We ran HSE06 with spin–orbit coupling on α-bismuth telluride and found that its σa/τ (undoped, 300 K) is 0.57 ×10¹⁸ per Ω m s, its σa/τ (undoped, 600 K) is 3.8 ×10¹⁸ per Ω m s, its σa/τ (undoped, 900 K) is 8.6 ×10¹⁸ per Ω m s, its c-axis electrical conductivity per relaxation time σ/τ of the undoped material at room temperature is 0.14 ×10¹⁸ per Ω m s, its c-axis electrical conductivity per relaxation time σ/τ of the undoped material at 600 K is 0.83 ×10¹⁸ per Ω m s and its c-axis electrical conductivity per relaxation time σ/τ of the undoped material at 900 K is 2.0 ×10¹⁸ per Ω m s.
When BaCaZnTe₃ (space group Cmcm, No. 63) is calculated with r2SCAN with spin–orbit coupling, the σa/τ (undoped, 900 K) is 0.0011 ×10¹⁸ per Ω m s, the σbb/τ at zero doping and T = 900 K is 0.00040 ×10¹⁸ per Ω m s and the c-axis electrical conductivity per relaxation time σ/τ of the undoped material at 900 K is 0.00039 ×10¹⁸ per Ω m s.